Simulation summary

BaHf15O31 in P1 was studied in HSE06, where its calculated band gap with spin-orbit coupling equals 5.60 eV.
Within r2SCAN, orthorhombic Mg₈IrAg₂ in Immm, orthorhombic is found to have a calculated band gap of 0.00 eV.